With r²SCAN, we obtain for orthorhombic YCu₅Zn₇ (space group Imm2, No. 44) an energy above the convex hull of 20 meV per atom, a cohesive energy (E_coh) of 2.82 eV per atom, an electronic DOS g(EF) of 0.46 per eV per atom, a bare Sommerfeld coefficient of 14.0 mJ/(mol K²) and a D_calc of 7.85 g/cm³.

With r²SCAN, we obtain for tetragonal Nb₁₄WGa (space group P4/mmm, No. 123) an energy above the convex hull of 36 meV per atom, a cohesive energy (E_coh) of 6.34 eV per atom, an electronic DOS g(EF) of 1.14 per eV per atom, a bare Sommerfeld coefficient of 43.2 mJ/(mol K²), a D_calc of 9.11 g/cm³ and a SOC-corrected formation energy of -0.039 eV per atom.

With r²SCAN, we obtain for tetragonal Fe₃Pd₁₂Ag (space group P4/mmm, No. 123) an energy above the convex hull of 16 meV per atom, a cohesive energy (E_coh) of 4.26 eV per atom, an electronic DOS g(EF) of 0.68 per eV per atom, a bare Sommerfeld coefficient of 25.8 mJ/(mol K²) and a D_calc of 11 g/cm³.

With r²SCAN, we obtain for Zn9In3Ga2 (space group Immm) an energy above the convex hull of 98 meV per atom, a cohesive energy (E_coh) of 1.77 eV per atom, an electronic DOS g(EF) of 0.32 per eV per atom, a bare Sommerfeld coefficient of 10.5 mJ/(mol K²) and a D_calc of 7.17 g/cm³.

Calculations on hexagonal Cr₂P (space group P-62m, No. 189) with r²SCAN yield an energy above the convex hull of 0.0 meV per atom, a cohesive energy (E_coh) of 3.86 eV per atom, an electronic DOS g(EF) of 0.58 per eV per atom, a bare Sommerfeld coefficient of 4.14 mJ/(mol K²) and a D_calc of 5.66 g/cm³.

With r²SCAN, we obtain for monoclinic Sr₂AgZn (space group P2₁/m, No. 11) an energy above the convex hull of 6 meV per atom, a cohesive energy (E_coh) of 2.22 eV per atom, an electronic DOS g(EF) of 0.67 per eV per atom, a bare Sommerfeld coefficient of 6.36 mJ/(mol K²) and a D_calc of 4.57 g/cm³.

Calculations on orthorhombic MgPtSn₂ (space group Cmcm, No. 63) with r²SCAN yield an energy above the convex hull of 138 meV per atom, a cohesive energy (E_coh) of 3.89 eV per atom, an electronic DOS g(EF) of 0.29 per eV per atom, a bare Sommerfeld coefficient of 2.76 mJ/(mol K²), a D_calc of 8.86 g/cm³ and a SOC-corrected formation energy of -0.393 eV per atom.

Calculations on orthorhombic Sr₄Pd₃In (space group Pmm2, No. 25) with r²SCAN yield an energy above the convex hull of 54 meV per atom, a cohesive energy (E_coh) of 3.31 eV per atom, an electronic DOS g(EF) of 0.41 per eV per atom, a bare Sommerfeld coefficient of 7.76 mJ/(mol K²) and a D_calc of 5.50 g/cm³.

Calculations on monoclinic Tm₃Cu₄Sn₄ (space group C2/m, No. 12) with r²SCAN (remark: 4f levels left out) yield an energy above the convex hull of 25 meV per atom, an electronic DOS g(EF) of 0.21 per eV per atom, a bare Sommerfeld coefficient of 5.4 mJ/(mol K²), a D_calc of 9.36 g/cm³ and a SOC-corrected formation energy of -0.529 eV per atom.

Calculations on Sc2Co2AgZn5 (space group P4/mbm) with r²SCAN yield an energy above the convex hull of 94 meV per atom, a cohesive energy (E_coh) of 2.95 eV per atom, an electronic DOS g(EF) of 0.49 per eV per atom, a bare Sommerfeld coefficient of 11.5 mJ/(mol K²) and a D_calc of 7.02 g/cm³.

With r²SCAN, we obtain for monoclinic VCrAs₄ (space group Cm, No. 8) an energy above the convex hull of 105 meV per atom, a cohesive energy (E_coh) of 3.52 eV per atom, an electronic DOS g(EF) of 0.23 per eV per atom, a bare Sommerfeld coefficient of 3.30 mJ/(mol K²) and a D_calc of 6.90 g/cm³.

Calculations on tetragonal CoNi₁₅Zn₄ (space group P4/mmm, No. 123) with r²SCAN yield an energy above the convex hull of 16 meV per atom, a cohesive energy (E_coh) of 4.11 eV per atom, an electronic DOS g(EF) of 0.65 per eV per atom, a bare Sommerfeld coefficient of 30.4 mJ/(mol K²) and a D_calc of 9.12 g/cm³.

With r²SCAN, we obtain for monoclinic Hf₆Co₂N (space group P2₁/c, No. 14) an energy above the convex hull of 64 meV per atom, a cohesive energy (E_coh) of 6.41 eV per atom, an electronic DOS g(EF) of 0.79 per eV per atom, a bare Sommerfeld coefficient of 16.74 mJ/(mol K²), a D_calc of 12.81 g/cm³ and a SOC-corrected formation energy of -0.598 eV per atom.

Calculations on orthorhombic Zr₂Fe₃Ga₄ (space group Fmmm, No. 69) with r²SCAN yield an energy above the convex hull of 64 meV per atom, a cohesive energy (E_coh) of 4.46 eV per atom, an electronic DOS g(EF) of 0.34 per eV per atom, a bare Sommerfeld coefficient of 7.29 mJ/(mol K²) and a D_calc of 7.59 g/cm³.

With r²SCAN, we obtain for SrCaGa2 (space group Amm2) an energy above the convex hull of 24 meV per atom, a cohesive energy (E_coh) of 2.88 eV per atom, an electronic DOS g(EF) of 0.62 per eV per atom, a bare Sommerfeld coefficient of 5.88 mJ/(mol K²) and a D_calc of 3.83 g/cm³.

With r²SCAN, we obtain for tetragonal Fe₈Co (space group I4/mmm, No. 139) an energy above the convex hull of 2 meV per atom, a cohesive energy (E_coh) of 4.73 eV per atom, an electronic DOS g(EF) of 0.71 per eV per atom, a bare Sommerfeld coefficient of 14.94 mJ/(mol K²) and a D_calc of 8.01 g/cm³.

With r²SCAN, we obtain for orthorhombic CaNiGe₃ (space group Cmmm, No. 65) an energy above the convex hull of 0.0 meV per atom, a cohesive energy (E_coh) of 4.13 eV per atom, an electronic DOS g(EF) of 0.32 per eV per atom, a bare Sommerfeld coefficient of 3.75 mJ/(mol K²) and a D_calc of 5.71 g/cm³.

Calculations on rhombohedral Rh₂CuSn₄ (space group R-3m, No. 166) with r²SCAN yield an energy above the convex hull of 61 meV per atom, a cohesive energy (E_coh) of 4.26 eV per atom, an electronic DOS g(EF) of 0.38 per eV per atom, a bare Sommerfeld coefficient of 6.23 mJ/(mol K²), a D_calc of 8.83 g/cm³ and a SOC-corrected formation energy of -0.284 eV per atom.

With r²SCAN, we obtain for monoclinic HfZr₂Fe (space group C2/m, No. 12) an energy above the convex hull of 111 meV per atom, a cohesive energy (E_coh) of 5.60 eV per atom, an electronic DOS g(EF) of 0.89 per eV per atom, a bare Sommerfeld coefficient of 8.36 mJ/(mol K²), a D_calc of 8.70 g/cm³ and a SOC-corrected formation energy of 0.001 eV per atom.

With r²SCAN, we obtain for cubic HfMoFe₄ (space group F-43m, No. 216) an energy above the convex hull of 114 meV per atom, a cohesive energy (E_coh) of 5.13 eV per atom, an electronic DOS g(EF) of 0.82 per eV per atom, a bare Sommerfeld coefficient of 11.64 mJ/(mol K²), a D_calc of 9.99 g/cm³ and a SOC-corrected formation energy of -0.020 eV per atom.

With r²SCAN, we obtain for hexagonal BaMgAg (space group P-62m, No. 189) an energy above the convex hull of 23 meV per atom, a cohesive energy (E_coh) of 2.40 eV per atom, an electronic DOS g(EF) of 0.80 per eV per atom, a bare Sommerfeld coefficient of 5.61 mJ/(mol K²) and a D_calc of 4.78 g/cm³.

Calculations on monoclinic K₂Pd₂NpS₄ (space group C2/m, No. 12) with r²SCAN yield an energy above the convex hull of 70 meV per atom, a cohesive energy (E_coh) of 4.14 eV per atom, an electronic DOS g(EF) of 0.34 per eV per atom, a bare Sommerfeld coefficient of 7.20 mJ/(mol K²), a D_calc of 5.16 g/cm³ and a SOC-corrected formation energy of -1.231 eV per atom.

With r²SCAN, we obtain for NiZr2S4 (space group C2/m) an energy above the convex hull of 86 meV per atom, a cohesive energy (E_coh) of 5.46 eV per atom, an electronic DOS g(EF) of 0.27 per eV per atom, a bare Sommerfeld coefficient of 4.41 mJ/(mol K²) and a D_calc of 4.75 g/cm³.

With r²SCAN, we obtain for Rb3Na2CuF9 (space group P-3m1) an energy above the convex hull of 34 meV per atom, a cohesive energy (E_coh) of 3.58 eV per atom, an electronic DOS g(EF) of 0.73 per eV per atom, a bare Sommerfeld coefficient of 25.9 mJ/(mol K²) and a D_calc of 3.92 g/cm³.

Calculations on tetragonal Sc₂Au₂Ga (space group P4/mbm, No. 127) with r²SCAN yield an energy above the convex hull of 86 meV per atom, a cohesive energy (E_coh) of 4.29 eV per atom, an electronic DOS g(EF) of 0.56 per eV per atom, a bare Sommerfeld coefficient of 6.60 mJ/(mol K²), a D_calc of 9.48 g/cm³ and a SOC-corrected formation energy of -0.774 eV per atom.

With r²SCAN, we obtain for rhombohedral IrPt₂Cu (space group R-3m, No. 166) an energy above the convex hull of 106 meV per atom, a cohesive energy (E_coh) of 5.61 eV per atom, an electronic DOS g(EF) of 0.99 per eV per atom, a bare Sommerfeld coefficient of 9.36 mJ/(mol K²), a D_calc of 18.9 g/cm³ and a SOC-corrected formation energy of -0.014 eV per atom.

Calculations on tetragonal La₂Ir₄AgGe₃ (space group P-4m2, No. 115) with r²SCAN yield an energy above the convex hull of 88 meV per atom, a cohesive energy (E_coh) of 5.78 eV per atom, an electronic DOS g(EF) of 0.48 per eV per atom, a bare Sommerfeld coefficient of 11.2 mJ/(mol K²), a D_calc of 11.96 g/cm³ and a SOC-corrected formation energy of -0.679 eV per atom.

Calculations on tetragonal Ag₈Se (space group I4/mmm, No. 139) with r²SCAN yield an energy above the convex hull of 40 meV per atom, a cohesive energy (E_coh) of 2.84 eV per atom, an electronic DOS g(EF) of 0.22 per eV per atom, a bare Sommerfeld coefficient of 4.68 mJ/(mol K²) and a D_calc of 9.76 g/cm³.

With r²SCAN, we obtain for Sr6PdAu2N (space group P21/c) an energy above the convex hull of 67 meV per atom, a cohesive energy (E_coh) of 3.26 eV per atom, an electronic DOS g(EF) of 0.63 per eV per atom, a bare Sommerfeld coefficient of 14.8 mJ/(mol K²), a D_calc of 5.62 g/cm³ and a SOC-corrected formation energy of -0.610 eV per atom.

Calculations on tetragonal Pd₁₂Pt₃Zn (space group P4/mmm, No. 123) with r²SCAN yield an energy above the convex hull of 13 meV per atom, a cohesive energy (E_coh) of 4.33 eV per atom, an electronic DOS g(EF) of 1.45 per eV per atom, a bare Sommerfeld coefficient of 54.7 mJ/(mol K²), a D_calc of 13.45 g/cm³ and a SOC-corrected formation energy of -0.106 eV per atom.

With r²SCAN, we obtain for MnNiRhZn (space group F-43m) an energy above the convex hull of 8 meV per atom, a cohesive energy (E_coh) of 4.06 eV per atom, an electronic DOS g(EF) of 0.35 per eV per atom, a bare Sommerfeld coefficient of 3.28 mJ/(mol K²) and a D_calc of 9.14 g/cm³.

Calculations on tetragonal MgNiPtZn (space group I-4m2, No. 119) with r²SCAN yield an energy above the convex hull of 83 meV per atom, a cohesive energy (E_coh) of 3.88 eV per atom, an electronic DOS g(EF) of 0.28 per eV per atom, a bare Sommerfeld coefficient of 2.68 mJ/(mol K²), a D_calc of 10.42 g/cm³ and a SOC-corrected formation energy of -0.484 eV per atom.